First-principles data

DFT (PBEsol) gives In6NbSbTe4 in C2/m a mean distance from the Nb site to its 6 nearest neighbours of 2.895 Å.